Computed values

Crystal, Symmetry, System, Functional, Remark, Result
Al2TeO6, P321, -, DFT (r2SCAN), -, hole effective mass mh* in the (001) plane 9.5 m₀; hole effective mass along the c axis 2.9 m₀
wurtzite ZnO, P63mc, partner: Ag(001), r²SCAN+rVV10, -, adhesion energy per unit area on Ag(001) calculated with r2SCAN+rVV10 1.33 J/m²; adhesion-to-cohesion ratio for contact with silver (001) at the r²SCAN-rVV10 level 0.52; γ_int with Ag(001) (r²SCAN+rVV10) 1.25 J/m²
NaB3H8, Pmmn, -, r²SCAN+rVV10, -, mean Bader atomic volume of sodium 9.6 Å3; mean Bader atomic volume of boron 4.9 Å3; mean Bader atomic volume of hydrogen 9.6 Å3
tetragonal SrTiO3, -, "copper incorporated on the titanium sublattice (Cu_Ti), 1 in every 8 substituted", hybrid DFT (HSE06), doubtful: it includes the strain energy of another functional's geometry, substitution energy E_sub 11.62 eV
RbNbO(P2O7), P21/c, -, DFT (r2SCAN), -, electronic band gap at the r2SCAN level without SOC 3.90 eV
LiCaYBr6, P-31c, calcium on the lithium site (Ca_Li), r²SCAN+rVV10 with HSE06 band edges, further charges may be stable, full width at half maximum of the emission band at room temperature for hole capture at charge 0 0.48 eV
MgZn3Te4, P-43m, -, DFT (r2SCAN), -, cell volume per atom 29.9 Å³/atom
ScRhIrGa, Pmmm, -, DFT (r2SCAN), -, zz component of the Sc electric-field-gradient tensor in its principal axis system 1.44 ×10²¹ V/m²; quadrupole asymmetry parameter for scandium 0.06; Sc quadrupolar coupling magnitude 7.65 MHz; highest Sc NQR frequency 1.64 MHz; zz component of the Rh electric-field-gradient tensor in its principal axis system -6.47 ×10²¹ V/m²; quadrupole asymmetry parameter for rhodium 0.54
CaMg3Ag2, P6/mmm, -, DFT (r2SCAN), -, unscreened Drude plasma frequency ħω_p 6.01 eV; minimum unscreened plasma energy over polarizations 5.28 eV; first (lowest) plasmon energy 8.94 eV; LSPR quality factor −ε′/ε″ (λ = 633 nm) 1.5; solar energy absorption of an opaque layer 20 %; visible transmittance T_vis at a film thickness of 10 nm 39 %
MgZnTi2O6, R3, T/K = 600, DFT (r2SCAN), -, upper cut-off frequency enclosing 50% of the integrated spectral thermal conductivity κ(ω) for 100 nm grains 85 cm^-1; upper cut-off frequency enclosing 90% of the integrated spectral thermal conductivity κ(ω) for 100 nm grains 358 cm^-1
MgWN2, P21/m, -, DFT (r2SCAN), -, K0 246 GPa
melt-quenched amorphous NiTiNbZr (atomic ratio Ni:Ti:Nb:Zr = 59:25:9:7), -, -, DFT (r2SCAN), a learned potential made the glass, "cv (harmonic, 500 K) 0.396 J/(g K); cv (harmonic, 600 K) 0.400 J/(g K)"
CuGa5, I4/mcm, -, DFT (r2SCAN), -, DOS(EF) 0.27 per eV per atom
HfPt2Au, I4/mmm, "ε_biax = +1% in the (001) plane, all other strains zero", DFT (r2SCAN), -, DOS within ~0.2 eV of EF 0.276 states/eV per atom; average band velocity magnitude at EF 7.127 10⁵ m/s; energy difference ΔE with respect to the unstrained lattice 4.729 meV/atom; average in-plane stress (tensile positive) 4.495 GPa
GeSe2, Fdd2, "ε_biax = +2.4% in the (100) plane, all other strains zero", DFT (r2SCAN), -, energy difference ΔE with respect to the unstrained lattice 3.360 meV/atom; average in-plane stress (tensile positive) 0.773 GPa
NbCo3In2, P4/mmm, -, DFT (r2SCAN), -, stiffness matrix element C11 191 GPa; stiffness matrix element C12 112 GPa; stiffness matrix element C13 97.5 GPa; stiffness matrix element C33 184 GPa; stiffness matrix element C44 85.9 GPa; stiffness matrix element C66 98.5 GPa